First-principles data

Q: What does PBE+D3(BJ) give for a sheet of CdPb3O4 (space group P4mm) (2 layers)?
A: The energy of cleavage is 0.42 J m-2.

Q: What does r²SCAN+D3(BJ) give for a sheet of HfTiSe2Te2 (space group Pm) (2 layers)?
A: The energy of cleavage is 0.38 J m-2.

Q: What does r²SCAN+D3(BJ) give for an atomically thin sheet of ordered Hf0.8Zr0.2Se2 (space group C2/m) (N = 2 layers)?
A: The energy of cleavage is 0.36 J m-2.

Task: estimate the SevenNet-0+D3(BJ) (machine-learned potential) result for an atomically thin sheet of portlandite (CaH2O2) (N = 2 layers).
Answer: energy of cleavage 0.49 J m-2

Task: estimate the PBE+D3(BJ) result for an atomically thin sheet of Hf4 S3 Se1 Te4 (space group P3m1) (N = 2 layers).
Answer: energy of cleavage 0.45 J m-2

Q: What does SevenNet-l3i5+D3(BJ) (machine-learned potential) give for an atomically thin sheet of Hf1 S1 Se1 (space group P-3m1) (1L)?
A: The energy of cleavage is 0.41 J m-2.

Task: estimate the vdW-DF2 result for an atomically thin sheet of rhombohedral molybdenum(IV) sulfide (N = 2 layers).
Answer: energy of cleavage 0.33 J m-2

Task: estimate the PBE+D3(BJ) result for an atomically thin sheet of Ca1 Cl1 F1 (space group P3m1) (1L).
Answer: energy of cleavage 0.30 J m-2

Q: What does rev-vdW-DF2 give for an atomically thin sheet of 2H-tungsten telluride (space group P63/mmc) (N = 4 layers)?
A: The energy of cleavage is 0.35 J m-2.

Task: estimate the r²SCAN+D3(BJ) result for an atomically thin sheet of Ga1 In3 S1 Se3 (space group Cm) (1L).
Answer: energy of cleavage 0.25 J m-2

Q: What does PBE+D3(BJ) give for an atomically thin sheet of 1T-platinum diselenide (space group P-3m1) (N = 5 layers)?
A: The energy of cleavage is 0.72 J m-2.

Q: What does rVV10 give for an atomically thin sheet of lead tin oxide PbSnO2 (space group Pmm2) (N = 2 layers)?
A: The energy of cleavage is 0.51 J m-2.

Q: What does PET-MAD-S 1.6+D3(BJ) (machine-learned potential) give for an atomically thin sheet of Mo1 Se1 Te1 (space group Pmn21) (N = 2 layers)?
A: The energy of cleavage is 0.36 J m-2.

Q: What does PBE+D3(BJ) give for an atomically thin sheet of niobium diselenide (NbSe2) (space group P63/mmc) (N = 2 layers)?
A: The energy of cleavage is 0.65 J m-2.

Q: What does PET-OMat-S+D3(BJ) (machine-learned potential) give for an atomically thin sheet of Ga3 In3 Se2 Te4 (space group Cm) (N = 2 layers)?
A: The energy of cleavage is 0.29 J m-2.

Task: estimate the PBE+D3(BJ) result for an atomically thin sheet of hafnium tantalum selenide HfTaSe4 (space group C2/m) (1L).
Answer: energy of cleavage 0.53 J m-2

Task: estimate the PBE+D3(BJ) result for an atomically thin sheet of stannic oxide (SnO2) (space group P-3m1) (1L).
Answer: energy of cleavage 0.32 J m-2

Task: estimate the SevenNet-0+D3(BJ) (machine-learned potential) result for a sheet of Sb4S3Se3 (space group Pmn21) (2 layers).
Answer: energy of cleavage 0.52 J m-2

Task: estimate the PBE+D3(BJ) result for an atomically thin sheet of 1T-hafnium disulphide (space group P-3m1) (N = 2 layers).
Answer: energy of cleavage 0.42 J m-2

Q: What does PBE+D3(BJ) give for an atomically thin sheet of ordered In0.5Ga0.5Se (space group R3m) (1L)?
A: The energy of cleavage is 0.32 J m-2.

Q: What does DFT (LDA) give for a sheet of BN (space group P-6m2) (1 layer)?
A: The energy of cleavage is 0.16 J m-2.

Q: What does PBE+D3(BJ) give for a sheet of Pd3P2S8 (space group P-3m1) (3 layers)?
A: The energy of cleavage is 0.45 J m-2.

Task: estimate the PBE+D3(BJ) result for an atomically thin sheet of tungsten disulphide (WS2) (space group P63/mmc) (1L).
Answer: energy of cleavage 0.55 J m-2

Q: What does LDA (VWN) give for an atomically thin sheet of Bi1 Sb1 Te3 (space group R3m) (N = 3 layers) (remark: doubtful: it includes the strain energy of another functional's geometry)?
A: The energy of cleavage is 0.33 J m-2.